formula	symmetry	functional	result
In₈N₅P₃	P3m1, trigonal	PBE	unit cell volume 312.7 Å³; number of atoms in the cell 16
Co4Pd	P-3m1	PET-OMat-S (machine-learned potential)	unit cell volume 118.9 Å³; number of atoms in the cell 10
Ni2Zr3Ge4	C2/m	r2SCAN	unit cell volume 295.9 Å³; number of formula units Z 2; volume per atom 16.44 Å³
CsCoO2	C2/c	r2SCAN+U	unit cell volume (Z = 12) 916.3 Å³